DFT results

Within r2SCAN, BaAu6Si in No. 166 is found to have an energy above hull (E_hull) of 40 meV atom⁻¹, a cohesion energy of 3.77 eV atom⁻¹, an electronic DOS g(E_F) of 0.35 per eV per atom, a band-structure Sommerfeld coefficient γ_band of 6.64 mJ/(mol K²), a density of 12.6 g/cm3 and a heat of formation with spin-orbit effects included of -0.365 eV atom⁻¹.
Within r2SCAN, BaCaAuSi3 in Fmmm is found to have an energy above hull (E_hull) of 33 meV atom⁻¹, a cohesion energy of 4.23 eV atom⁻¹, an electronic DOS g(E_F) of 0.14 per eV per atom, a band-structure Sommerfeld coefficient γ_band of 2.04 mJ/(mol K²), a density of 5.29 g/cm3 and a heat of formation with spin-orbit effects included of -0.653 eV atom⁻¹.
Ta2NbMo in F-43m was studied in r2SCAN, where its energy above hull (E_hull) equals 66 meV atom⁻¹, its cohesion energy equals 7.05 eV atom⁻¹, its electronic DOS g(E_F) equals 1.03 per eV per atom, its band-structure Sommerfeld coefficient γ_band equals 9.68 mJ/(mol K²), its density equals 13.21 g/cm3 and its heat of formation with spin-orbit effects included equals -0.054 eV atom⁻¹.
Sr2Cu2ZnAl in No. 72 was studied in r2SCAN, where its energy above hull (E_hull) equals 92 meV atom⁻¹, its cohesion energy equals 2.89 eV atom⁻¹, its electronic DOS g(E_F) equals 0.69 per eV per atom, its band-structure Sommerfeld coefficient γ_band equals 9.84 mJ/(mol K²) and its density equals 4.56 g/cm3.
NiPtGa in No. 62 was studied in r2SCAN, where its energy above hull (E_hull) equals 18 meV atom⁻¹, its cohesion energy equals 4.87 eV atom⁻¹, its electronic DOS g(E_F) equals 0.48 per eV per atom, its band-structure Sommerfeld coefficient γ_band equals 3.42 mJ/(mol K²), its density equals 13.54 g/cm3 and its heat of formation with spin-orbit effects included equals -0.461 eV atom⁻¹.
Ba2CuAs3 in No. 69 was studied in r2SCAN+rVV10, where its energy above hull (E_hull) equals 57 meV atom⁻¹, its cohesion energy equals 3.88 eV atom⁻¹, its electronic DOS g(E_F) equals 0.29 per eV per atom, its band-structure Sommerfeld coefficient γ_band equals 4.08 mJ/(mol K²) and its density equals 5.79 g/cm3.
Ag2SbS3 in No. 44 was studied in r2SCAN+rVV10, where its energy above hull (E_hull) equals 61 meV atom⁻¹, its cohesion energy equals 3.21 eV atom⁻¹, its electronic DOS g(E_F) equals 0.24 per eV per atom, its band-structure Sommerfeld coefficient γ_band equals 3.36 mJ/(mol K²), its density equals 5.24 g/cm3 and its heat of formation with spin-orbit effects included equals -0.147 eV atom⁻¹.
Bi2MgCrO6 in No. 2 was studied in r2SCAN+U, where its energy above hull (E_hull) equals 89 meV atom⁻¹, its electronic DOS g(E_F) equals 0.07 per eV per atom, its band-structure Sommerfeld coefficient γ_band equals 1.6 mJ/(mol K²), its density equals 8.35 g/cm3 and its heat of formation with spin-orbit effects included equals -1.779 eV atom⁻¹.
Within r2SCAN, ZrV2B4 in No. 71 is found to have an energy above hull (E_hull) of 124 meV atom⁻¹, a cohesion energy of 6.54 eV atom⁻¹, an electronic DOS g(E_F) of 0.19 per eV per atom, a band-structure Sommerfeld coefficient γ_band of 3.22 mJ/(mol K²) and a density of 5.83 g/cm3.
Hf2MoRu in No. 123 was studied in r2SCAN, where its energy above hull (E_hull) equals 102 meV atom⁻¹, its cohesion energy equals 6.56 eV atom⁻¹, its electronic DOS g(E_F) equals 0.91 per eV per atom, its band-structure Sommerfeld coefficient γ_band equals 8.60 mJ/(mol K²), its density equals 13.21 g/cm3 and its heat of formation with spin-orbit effects included equals -0.401 eV atom⁻¹.
Within r2SCAN, Cs5Au3F in No. 140 is found to have an energy above hull (E_hull) of 26 meV atom⁻¹, a cohesion energy of 2.48 eV atom⁻¹, an electronic DOS g(E_F) of 0.55 per eV per atom, a band-structure Sommerfeld coefficient γ_band of 11.70 mJ/(mol K²), a density of 5.70 g/cm3 and a heat of formation with spin-orbit effects included of -0.831 eV atom⁻¹.
SrAg2SiTe4 in No. 23 was studied in r2SCAN+rVV10, where its energy above hull (E_hull) equals 21 meV atom⁻¹, its cohesion energy equals 3.44 eV atom⁻¹, its electronic DOS g(E_F) equals 0.03 per eV per atom, its band-structure Sommerfeld coefficient γ_band equals 0.48 mJ/(mol K²), its density equals 5.81 g/cm3 and its heat of formation with spin-orbit effects included equals -0.544 eV atom⁻¹.